First-principles data

Within r²SCAN+SOC, RePd5 in Cmmm is found to have a volume of the unit cell (Z = 2) of 177.2 Å³.
Within optB88-vdW, CdGeP2 chalcopyrite is found to have a volume of the unit cell of 378.3 Å³, a number of formula units Z of 4 and a volume per atom of 23.65 Å³.
YScGaN3 in P3m1 was studied in DFT (PBEsol), where its volume of the unit cell equals 69.48 Å³ and its number of atoms in the cell equals 6.
Within r2SCAN meta-GGA, KSbIF3 in P-1 is found to have a volume of the unit cell (Z = 2) of 273.5 Å³.
Ge3Si2C3 in P3m1 was studied in DFT (PBE), where its volume of the unit cell (8 atoms) equals 111.1 Å³.
Ti2In in Cmcm was studied in MS-PBEl, where its volume of the unit cell (Z = 4) equals 221.6 Å³.
Sr2ZrPbO6 in Fm-3m was studied in MACE-MPA-0 (machine-learned potential), where its volume of the unit cell (40 atoms) equals 607.9 Å³ and its volume per atom equals 15.20 Å³.
LaCu2Al in R-3m was studied in HSE06 hybrid DFT, where its volume of the unit cell (hexagonal axes, 12 atoms) equals 241.6 Å³ and its volume per atom equals 20.13 Å³.